Simulation summary

Ca3Ni4Cu2 (C2/m) by r²SCAN => real part of the dielectric function at 633 nm -4.9, imaginary part of the relative permittivity at 633 nm 14
Zr2TiN3 (I4/mmm) by r²SCAN => real part of the dielectric function at 633 nm -12, imaginary part of the relative permittivity at 633 nm 3.5